{"formula": "Hf2PdAu3", "sg": "P4mm", "xc": "DFT (r2SCAN)", "density [g/cm³]": 16.28, "formation energy with respect to competing phases [meV/atom]": -23, "E_coh [eV atom⁻¹]": 5.24, "DOS at the Fermi level [per eV per atom]": 0.23}
{"formula": "TiMn2 Laves phase", "xc": "DFT (r2SCAN)", "density [g/cm³]": 6.16, "formation energy with respect to competing phases [meV/atom]": -46, "E_coh [eV atom⁻¹]": 3.85, "DOS at the Fermi level [per eV per atom]": 0.56}
{"formula": "amorphous Al56Zr26Hf18 oxynitride with 50% N", "xc": "r2SCAN+rVV10", "remark": "a learned potential made the glass", "density [g/cm³]": 5.29}
{"formula": "cubic BiIrTe", "sg": "P2_13", "xc": "r2SCAN+rVV10", "density [g/cm³]": 12.56, "formation energy with respect to competing phases [meV/atom]": -96, "E_coh [eV atom⁻¹]": 4.51, "expt.": "BiIrTe (mayingite, Pa-3): density 12.77 g/cm³ (from X-ray cell)"}